{"compound": "ZrHfO4", "space_group": "I41/a", "method": "PET-OMAD-S (machine-learned potential)", "S(298.15 K) [J/(mol K)]": 117.42}
{"compound": "Al2BAs3", "space_group": "P3m1", "method": "DFT (PBEsol)", "S(298.15 K) [J/(mol K)]": 150.42}